When the (101̄1) facet of rhombohedral Mo₃Se₃Br [#148] is calculated with RPBE (remark: on (10−11), next to Mo), the barrier to splitting gaseous CO2 in RPBE is 2.404 eV, the transition-state energy for splitting CO2 in RPBE is 2.40 eV and the energy of CO2's fragments side by side in RPBE is 1.58 eV.